DFT results

Q: What does r²SCAN+rVV10 give for Li2GeAt4 (C2/m)?
A: The unit-cell volume is 467.6 Å³ and the number of atoms in the cell is 14.

Q: What does GGA-PBEsol give for CuGa3P2Te2 (P-4m2, tetragonal)?
A: The cell volume is 186.2 Å³, the number of atoms in the cell is 8 and the volume per atom is 23.28 Å³.

Task: estimate the DFT-LDA result for HfAgCuIn (F-43m, cubic).
Answer: cell volume 267.1 Å³ and number of formula units Z 4

Q: What does PBE+U give for EuY4Ge2Si2 (Cmce, orthorhombic)?
A: The cell volume (Z = 4) is 889.9 Å³.

Task: estimate the GGA-PBE result for NiCuAl (P3m1, trigonal).
Answer: unit cell volume (Z = 1) 37.57 Å³

Task: estimate the GGA-PBEsol result for In3Ga4P3As4 (R3m, rhombohedral).
Answer: conventional cell volume (hexagonal axes, Z = 3) 1002 Å³

Q: What does SevenNet-0 (machine-learned potential) give for BaSrTiPbO6 (Pmm2)?
A: The unit cell volume is 147.7 Å³ and the number of atoms in the cell is 10.

Q: What does GGA-PBE give for AlW2 (Fmmm, orthorhombic)?
A: The cell volume V is 190.0 Å³, the number of formula units Z is 4 and the volume per atom is 15.84 Å³.

Task: estimate the SevenNet-0 (machine-learned potential) result for delafossite YCuO2 (R-3m).
Answer: cell volume (hexagonal axes) 189.2 Å³ and number of formula units Z 3

Q: What does r²SCAN+rVV10 give for SnGe2Se3 (P21/m, monoclinic)?
A: The unit-cell volume (12 atoms) is 293.5 Å³.

Task: estimate the r2SCAN meta-GGA result for Zr4AlN2 (P63/mmc, hexagonal).
Answer: volume of the unit cell 229.5 Å³ and number of formula units Z 2

Q: What does GGA-PBEsol give for Ag2CuIn (P-6m2)?
A: The unit cell volume is 67.81 Å³, the number of formula units Z is 1 and the volume per atom is 16.95 Å³.